Computed values

Calculations on rhombohedral intermetallic Sr$_3$MgIr$_8$ (R3m, No. 160) with r2SCAN yield a colour CIELAB (L*) of 87, a colour CIELAB (a*) of 0.00, a colour CIELAB (b*) of 3 and a colour CIELAB (C*) of 3. Calculations on monoclinic intermetallic Mg$_8$Ni$_2$In (C2/m, No. 12) with r2SCAN yield a colour CIELAB (L*) of 89, a colour CIELAB (a*) of -1, a colour CIELAB (b*) of 0.00 and a colour CIELAB (C*) of 1. With r2SCAN, we obtain for tetragonal strontium gold gallium silicide (Sr$_2$Au$_3$Ga$_4$Si) (P$\bar{4}$m2, No. 115) a colour CIELAB (L*) of 81, a colour CIELAB (a*) of 2, a colour CIELAB (b*) of 8 and a colour CIELAB (C*) of 8. With r2SCAN, we obtain for orthorhombic intermetallic CaRhZn (Imma, No. 74) a colour CIELAB (L*) of 80, a colour CIELAB (a*) of 0.00, a colour CIELAB (b*) of 7 and a colour CIELAB (C*) of 7. With r2SCAN, we obtain for rhombohedral intermetallic Ta$_2$Nb$_3$Mo$_2$ (R$\bar{3}$m, No. 166) a colour CIELAB (L*) of 80, a colour CIELAB (a*) of 1, a colour CIELAB (b*) of 1 and a colour CIELAB (C*) of 2. Calculations on orthorhombic scandium germanide (Sc$_3$Ge$_7$) (Cmmm, No. 65) with r2SCAN yield a colour CIELAB (L*) of 84, a colour CIELAB (a*) of 3, a colour CIELAB (b*) of 0.00 and a colour CIELAB (C*) of 3. With r2SCAN, we obtain for monoclinic intermetallic La$_2$IrGa (P2$_1$/m, No. 11) a colour CIELAB (L*) of 72, a colour CIELAB (a*) of 3, a colour CIELAB (b*) of 0.00 and a colour CIELAB (C*) of 3. With r2SCAN, we obtain for cubic intermetallic BaCaMgIn (F$\bar{4}$3m, No. 216) a colour CIELAB (L*) of 83, a colour CIELAB (a*) of -6, a colour CIELAB (b*) of 1 and a colour CIELAB (C*) of 6. Calculations on BaMgCuAs2 (I-4m2) with r2SCAN yield a colour CIELAB (L*) of 61, a colour CIELAB (a*) of 2, a colour CIELAB (b*) of -2 and a colour CIELAB (C*) of 3. With r2SCAN, we obtain for Mg14ZrCu (P-6m2) a colour CIELAB (L*) of 90, a colour CIELAB (a*) of 2, a colour CIELAB (b*) of 1 and a colour CIELAB (C*) of 2. Calculations on orthorhombic intermetallic ZrGa$_3$Al$_2$ (Cmmm, No. 65) with r2SCAN yield a colour CIELAB (L*) of 82, a colour CIELAB (a*) of 1, a colour CIELAB (b*) of -4 and a colour CIELAB (C*) of 4. With r2SCAN, we obtain for hexagonal barium gallium silicide (Ba$_2$Ga$_3$Si) (P$\bar{6}$m2, No. 187) a colour CIELAB (L*) of 69, a colour CIELAB (a*) of -4, a colour CIELAB (b*) of -8 and a colour CIELAB (C*) of 9. Calculations on CuAuAl (Ama2) with r2SCAN yield a colour CIELAB (L*) of 80, a colour CIELAB (a*) of 7, a colour CIELAB (b*) of 3 and a colour CIELAB (C*) of 8. With r2SCAN, we obtain for tetragonal intermetallic V$_4$W$_4$Cr (I4/mmm, No. 139) a colour CIELAB (L*) of 80, a colour CIELAB (a*) of 0.00, a colour CIELAB (b*) of 0.00 and a colour CIELAB (C*) of 0.00. Calculations on tetragonal intermetallic BaSn$_4$ (I4/mmm, No. 139) with r2SCAN yield a colour CIELAB (L*) of 83, a colour CIELAB (a*) of -3, a colour CIELAB (b*) of -2 and a colour CIELAB (C*) of 3. Calculations on Mn3ZnC2 (P63/mmc) with r2SCAN yield a colour CIELAB (L*) of 77, a colour CIELAB (a*) of 1, a colour CIELAB (b*) of 8 and a colour CIELAB (C*) of 8.